With r²SCAN, we obtain for B1 LaSe a conventional cell volume of 228.0 Å³ and a number of formula units Z of 4.

Calculations on Dy2ScNbO7 (Imma) with r²SCAN yield a unit cell volume (44 atoms) of 550.9 Å³ and a volume per atom of 12.52 Å³.

Calculations on monoclinic BiSbTe$_2$S (No. 10) with rVV10 yield a unit cell volume (Z = 2) of 319.6 Å³ and a volume per atom of 31.96 Å³.

With HSE, we obtain for hexagonal Zr$_4$SiC$_2$S (No. 187) a volume of the conventional unit cell (8 atoms) of 125.2 Å³.